{"compound": "NiPd3S", "space_group": "R-3c", "method": "DFT (r2SCAN)", "magnetic moment per formula unit [μB]": 0.00}
{"compound": "thallium scandium sulfide TlScS2", "space_group": "R-3m, #166", "method": "DFT (r2SCAN)", "magnetic moment [μB per formula unit]": 0.00}
{"compound": "LaPd6Sn", "space_group": "Fm-3m", "method": "DFT (r2SCAN)", "net moment [μB/formula unit]": 0.00}
{"compound": "Ba8PdGa2 intermetallic", "space_group": "C2/m, #12", "method": "r²SCAN+rVV10", "magnetic moment [μB/formula unit]": 0.50}
{"compound": "nickel silver carbide Ni3AgC", "space_group": "Pm-3m, #221", "method": "optPBE-vdW", "remark": "another spin order may be lower", "net magnetisation per formula unit [μ_B]": 0.67}
{"compound": "GdRu5Si3", "space_group": "P4/nmm", "method": "DFT (r2SCAN)", "total magnetic moment per formula unit [μB]": 5.18}
{"compound": "scandium oxide Sc5O", "space_group": "C2/c, #15", "method": "DFT (r2SCAN)", "total spin moment [μB/formula unit]": 0.80}
{"compound": "NiCu3Al intermetallic", "space_group": "Cm, #8", "method": "DFT (LDA)", "magnetic moment per formula unit [μB]": 0.00}
{"compound": "Hf3SnO8", "space_group": "P2", "method": "r²SCAN+rVV10", "magnetic moment [μB per formula unit]": 0.00}
{"compound": "V3Mo3P2", "space_group": "I222", "method": "DFT (r2SCAN)", "net magnetisation per formula unit [μ_B]": 0.00}
{"compound": "La2Mn3IrSi4", "space_group": "P-4m2", "method": "DFT (r2SCAN)", "net moment [μB/formula unit]": 3.59}
{"compound": "rubidium copper tantalum sulfide Rb2CuTaS4", "space_group": "Fddd, #70", "method": "HSEsol", "net magnetic moment [μB per formula unit]": 0.00}
{"compound": "MnFe3Co3 intermetallic", "space_group": "Fmm2, #42", "method": "DFT (PBEsol)", "remark": "another spin order may be lower", "net magnetic moment [μB/formula unit]": 13.84}
{"compound": "Cu4Ce4O4Te3S", "space_group": "I4mm, #107", "method": "hybrid DFT (HSE06)", "remark": "another spin order may be lower", "magnetic moment [μB per formula unit]": 4.0}
{"compound": "hafnium iridium germanide Hf2IrGe", "space_group": "Cmc21, #36", "method": "DFT (PBE)", "total magnetic moment [μB/formula unit]": 0.00}
{"compound": "CsHf12Ga3C6Bi6", "space_group": "P-62m, #189", "method": "r²SCAN+rVV10", "total magnetic moment [μB/formula unit]": 0.00}